DFT results

Formula; Space group; System; Theory; Remark; Result
Ag2TeSe4; Pbam; -; DFT-LDA; -; density of states within about 0.4 eV of the Fermi level 0.429 states/eV per atom
Zn-Cu-Ag compound ZnCuAg3; Cm; using the ZnAuAg3 cell parameters; HSEsol; -; density of states within about 0.4 eV of the Fermi level 0.237 states/eV per atom
AlB2-type MnB2; P6/mmm; In substituting for Mn, 1 in 8; GGA-PBEsol; -; "density of states within about 0.4 eV of the Fermi level 0.341 states/eV per atom; spin polarisation near the Fermi level 10.91 %; net spin moment of the cell 3.829 μB; largest spin moment on one atom 2.423 μB"
platinum telluride Pt2Te3; R-3m; Pt-site Ga (next to 6 Te), 25% Ga substitution; HSE; -; density of states within about 0.4 eV of the Fermi level 0.357 states/eV per atom
scandium hafnium cobalt silicide ScHf2Co4Si4; C2/m; Hf-site Zr, 1-in-6 replacement; HSE; -; density of states within about 0.4 eV of the Fermi level 0.389 states/eV per atom
Hf-Ru-Pd compound Hf8Ru3Pd; P4/mmm; -; BLYP; -; density of states within about 0.4 eV of the Fermi level 0.831 states/eV per atom
Zr-Pt-Ga compound ZrPt2Ga; P63/mmc; -; r²SCAN; -; density of states within about 0.4 eV of the Fermi level 0.411 states/eV per atom
Re2SSe3; P-3m1; -; LDA (VWN); -; density of states within about 0.4 eV of the Fermi level 0.632 states/eV per atom
CoGe2 (cobalt digermanide); Cmce; biaxially strained by -1.5% in the (001) plane; r²SCAN; -; "density of states within about 0.4 eV of the Fermi level 0.378 states/eV per atom; energy relative to the unstrained cell 6.067 meV/atom; mean in-plane stress, positive in tension -4.661 GPa"
Ti-Ir-Ga compound TiIr2Ga; P4/mmm; neutral Ti-on-Ir antisite defect, supercell of 32 atoms; HISS; -; density of states within about 0.4 eV of the Fermi level 0.281 states/eV per atom
Mn-Co-Ir-Al compound Mn4CoIr7Al4; P-43m; -; GGA-PBEsol; -; "density of states within about 0.4 eV of the Fermi level 0.513 states/eV per atom; spin polarisation near the Fermi level 91.09 %; largest spin moment on one atom 3.208 μB"
Hf-Co-Li compound Hf3Co2Li3; P-62m; -; GGA-PBEsol; -; density of states within about 0.4 eV of the Fermi level 0.735 states/eV per atom
As2Ge3P3SbZn3; Cm; -; r²SCAN; -; "density of states within about 0.4 eV of the Fermi level 0.056 states/eV per atom; highest zone-centre vibration of the computed cell 376.1 cm⁻¹; energy of mixing from ZnGePAs and ZnGePSb in the R3m structure 0.713 meV/atom"
niobium molybdenum tin germanide Nb3Mo3SnGe; R3; Sn-site Sb, 1-in-4 replacement; r²SCAN; -; density of states within about 0.4 eV of the Fermi level 0.422 states/eV per atom
Rh-Ni-Ag-Al compound RhNi6AgAl8; Cmmm; -; GGA-PBEsol; -; density of states within about 0.4 eV of the Fermi level 0.404 states/eV per atom
ruthenium platinum nickel germanide Ru3PtNi3Ge4; P3m1; neutral interstitial O atom, supercell of 33 atoms; r²SCAN; -; density of states within about 0.4 eV of the Fermi level 0.619 states/eV per atom
lutetium selenide Lu6Se5; C2/m; biaxially strained by -0.8% in the (001) plane; r2SCAN+D3(BJ)-ATM; -; density of states within about 0.4 eV of the Fermi level 0.519 states/eV per atom
VNbCSn; P-3m1; neutral C vacancy (next to 6 V), 32-atom cell; r²SCAN; -; density of states within about 0.4 eV of the Fermi level 0.541 states/eV per atom
Sc-Pt-Ag compound Sc4Pt3Ag; R-3m; Sc-site Ti (8-fold site), 1-in-16 replacement; HSE; -; density of states within about 0.4 eV of the Fermi level 0.487 states/eV per atom
Hf3Ir5B2; P4/mbm; Pd substituting for Ir (12-fold site), 10% Pd; HSE; -; density of states within about 0.4 eV of the Fermi level 0.238 states/eV per atom
Fe-Mn-Ni compound FeMn4Ni4; I4/mmm; -; GGA-PBEsol; "not the ground state; doubtful"; "density of states within about 0.4 eV of the Fermi level 1.268 states/eV per atom; largest spin moment on one atom 1.946 μB"
barium palladium silicide BaPdSi3; I4mm; Si-site Sb (5-fold site), 1-in-15 replacement; HSE12s; -; density of states within about 0.4 eV of the Fermi level 0.292 states/eV per atom
Mn-Fe-Al compound MnFe2Al3; Cmmm; using the MnFe2Ga3 cell parameters; HSE; -; "density of states within about 0.4 eV of the Fermi level 0.311 states/eV per atom; largest spin moment on one atom 3.706 μB"
Sc-Au-Cu-Ga compound Sc4Au2CuGa; R-3m; -; HSE; -; density of states within about 0.4 eV of the Fermi level 0.484 states/eV per atom